Simulation summary

Q: What does r2SCAN+D3(BJ) give for Zr3MoS4Se2Te2 in P1?
A: The cell volume V (12 atoms) is 288.4 Å³.

Task: estimate the DFT (r2SCAN) result for Ba6ZrSe8 in Fm-3m.
Answer: cell volume V (60 atoms) 2219 Å³

Task: estimate the hybrid DFT (HSE06) result for PdNiSn4 in P4/mmm.
Answer: cell volume V 128.1 Å³, number of formula units Z 1 and volume per atom 21.35 Å³

Task: estimate the DFT (r2SCAN) result for Fe in Fm-3m (remark: doubtful).
Answer: cell volume V (4 atoms) 48.71 Å³

Q: What does DFT-PBEsol give for Pt3Ni in R-3m?
A: The cell volume V (hexagonal axes, Z = 3) is 168.7 Å³.

Q: What does DFT (r2SCAN) give for SnSiO4 in R-3m?
A: The cell volume V (hexagonal axes) is 802.0 Å³ and the number of formula units Z is 6.

Q: What does hybrid DFT (HSE06) give for Cs2Ag2TiS4 in P42/mcm?
A: The cell volume V (Z = 2) is 515.7 Å³.

Task: estimate the r2SCAN+rVV10 result for Ce3Au3Sb4 in I-43d.
Answer: cell volume V 1025 Å³, number of formula units Z 4 and volume per atom 25.63 Å³

Task: estimate the PBE+D3(BJ) result for BiVC2 in P63mc.
Answer: cell volume V (Z = 2) 132.4 Å³

Task: estimate the DFT (r2SCAN) result for CdSnZn2Te4 in I-4.
Answer: cell volume V (Z = 2) 545.0 Å³ and volume per atom 34.06 Å³

Q: What does DFT (r2SCAN) give for HgTlAlSeTe3 in P1?
A: The cell volume V is 231.9 Å³ and the number of atoms in the cell is 7.

Task: estimate the r2SCAN+rVV10 result for BaH2 in P4/nmm.
Answer: cell volume V 110.5 Å³, number of formula units Z 2 and volume per atom 18.41 Å³

Task: estimate the HISS result for CaFeCoC2 in I-4m2.
Answer: cell volume V (Z = 2) 113.3 Å³

Q: What does DFT-PBEsol give for Nb2Co2GaSb in I-42d?
A: The cell volume V (24 atoms) is 386.0 Å³.

Task: estimate the PET-OMat-S (machine-learned potential) result for W2GeSiO8 in Cmm2.
Answer: cell volume V 253.2 Å³ and number of formula units Z 2

Q: What does PBEsol+D3(BJ) give for Mg2SbP3 in Cmc21?
A: The cell volume V (24 atoms) is 583.5 Å³.

Task: estimate the DFT (r2SCAN) result for Hf4RhGa in P4/mmm.
Answer: cell volume V (Z = 1) 114.9 Å³

Task: estimate the DFT-PBEsol result for Li2SrTaNbS7 in Cmmm.
Answer: cell volume V 942.0 Å³, number of formula units Z 4 and volume per atom 19.63 Å³

Q: What does PET-MAD-S 1.6 (machine-learned potential) give for Hf2ZrPd3Zn6 in Imm2?
A: The cell volume V is 379.5 Å³ and the number of formula units Z is 2.

Task: estimate the DFT (r2SCAN) result for BaPtIn2 in Cmcm.
Answer: cell volume V 433.3 Å³ and number of atoms in the cell 16

Task: estimate the DFT (r2SCAN) result for CsRbMoO4 in P-3m1.
Answer: cell volume V (14 atoms) 305.6 Å³

Task: estimate the DFT (r2SCAN) result for WNi2Zn in P4/mmm.
Answer: cell volume V (Z = 1) 49.28 Å³

Task: estimate the r2SCAN+rVV10 result for Se10I2 in C2.
Answer: cell volume V 701.8 Å³ and number of formula units Z 2

Task: estimate the r2SCAN+U result for Mn3Fe4(PO4)6 in P-1.
Answer: cell volume V 421.4 Å³ and number of formula units Z 1